## Zr4SeS (space group C2/m, monoclinic)
DFT-HSE06 results
volume of the conventional unit cell (24 atoms): 501.2 Å³
volume per atom: 20.88 Å³

## CsRbCd2SbP (space group P-3m1, trigonal)
SOGGA results
volume of the conventional unit cell: 407.6 Å³
number of atoms in the cell: 12

## hexagonal close-packed Ag
DFT-PBE results
volume of the conventional unit cell (2 atoms): 35.78 Å³

## CaMgCu2Ga2 (space group P-3m1, trigonal)
DFT-r2SCAN results
volume of the conventional unit cell (Z = 1): 109.0 Å³

## LaScO3 (space group C2/m, monoclinic)
MACE-MPA-0 (machine-learned potential) results
volume of the conventional unit cell: 286.2 Å³
number of formula units Z: 4

## Na15Pb4 (space group I-43d)
DFT-r2SCAN results
volume of the conventional unit cell: 2302 Å³
number of formula units Z: 4

## Nb3C4 (space group Immm)
DFT-r2SCAN results
volume of the conventional unit cell: 146.3 Å³
number of atoms in the cell: 14

## CaAuAgIn (space group F-43m, cubic)
DFT-PBEsol results
volume of the conventional unit cell: 329.9 Å³
number of atoms in the cell: 16
volume per atom: 20.62 Å³

## Ni3RhGe3Sb (space group Pm, monoclinic)
DFT-r2SCAN results
volume of the conventional unit cell (Z = 1): 118.4 Å³

## Cd3Mg2S4Se (space group R3m, rhombohedral)
DFT-HSE06 results
volume of the conventional unit cell (hexagonal axes): 750.8 Å³
number of formula units Z: 3
volume per atom: 25.03 Å³

## LaRhNiSnAs (space group P4/nmm, tetragonal)
DFT-r2SCAN results
volume of the conventional unit cell (10 atoms): 193.4 Å³
volume per atom: 19.34 Å³

## Li2TlCuF6 (space group R-3, rhombohedral)
DFT-r2SCAN results
volume of the conventional unit cell (hexagonal axes): 421.2 Å³
number of formula units Z: 3
volume per atom: 14.04 Å³

## VWS4 (space group C2/m, monoclinic)
r2SCAN+D3(BJ) results
volume of the conventional unit cell: 417.1 Å³
number of formula units Z: 4

## YCoFeO5 (space group P2_1/c, monoclinic)
r2SCAN+U results
volume of the conventional unit cell (32 atoms): 348.2 Å³

## La2CBr2 (space group R-3m)
DFT-r2SCAN results
volume of the conventional unit cell (hexagonal axes): 439.2 Å³
number of atoms in the cell: 15
volume per atom: 29.28 Å³

## MgZr16CdC8Te6 (space group Pm, monoclinic)
DFT-r2SCAN results
volume of the conventional unit cell (96 atoms): 1758 Å³
volume per atom: 18.31 Å³

## Mg3Co9Si16O39(CN)F9 (space group P1, triclinic)
r2SCAN+U+rVV10 results
volume of the conventional unit cell: 1079 Å³
number of formula units Z: 1

## Ru4Ir3RhCo6 (space group Pm, monoclinic)
PET-OMat-S (machine-learned potential) results
volume of the conventional unit cell (14 atoms): 181.4 Å³

## Zr2Ni4GaSb (space group P-3m1)
MACE-MPA-0 (machine-learned potential) results
volume of the conventional unit cell: 123.0 Å³
number of atoms in the cell: 8

## Ac2BiI2 (space group R3m, rhombohedral)
optB86b-vdW results
volume of the conventional unit cell (hexagonal axes, Z = 3): 651.5 Å³
volume per atom: 43.43 Å³

## Zr6CN5 (space group P-31m)
DFT-PBEsol results
volume of the conventional unit cell (Z = 1): 143.3 Å³

## CuNiGe3O8 (space group Cm, monoclinic)
DFT-r2SCAN results
volume of the conventional unit cell: 266.4 Å³
number of formula units Z: 2
volume per atom: 10.25 Å³

## ZnInAlS4 (space group I-4, tetragonal)
r2SCAN+rVV10 results
volume of the conventional unit cell: 312.0 Å³
number of atoms in the cell: 14

## MgCdSTe (space group P3m1)
vdW-DF-C09 results
volume of the conventional unit cell: 114.1 Å³
number of atoms in the cell: 4

## Pb3SrO4 (space group Cmmm, orthorhombic)
DFT-r2SCAN results
volume of the conventional unit cell (16 atoms): 281.6 Å³
volume per atom: 17.60 Å³

## Ca2Ni3F15 (space group R3)
r2SCAN+U results
volume of the conventional unit cell (hexagonal axes, Z = 3): 753.0 Å³
volume per atom: 12.55 Å³

## FeZrTe2 (space group Pmna, orthorhombic)
r2SCAN+rVV10 results
volume of the conventional unit cell (16 atoms): 410.2 Å³

## Bi2O2Te (space group I4/mmm, tetragonal)
DFT-PBEsol results
volume of the conventional unit cell (Z = 2): 198.7 Å³

## RuAl2Mo2C5 (space group R3m, rhombohedral)
SevenNet-0 (machine-learned potential) results
volume of the conventional unit cell (hexagonal axes, 30 atoms): 311.5 Å³

## AgCuZnSiTe4 (space group I-4, tetragonal)
DFT-r2SCAN results
volume of the conventional unit cell: 450.6 Å³
number of formula units Z: 2
volume per atom: 28.16 Å³

## LaPtGa3 (space group Fmm2, orthorhombic)
DFT-HSE06 results
volume of the conventional unit cell: 403.0 Å³
number of formula units Z: 4

## Ba2CdH6 (space group Fm-3m, cubic)
r2SCAN+D3(BJ) results
volume of the conventional unit cell (36 atoms): 534.5 Å³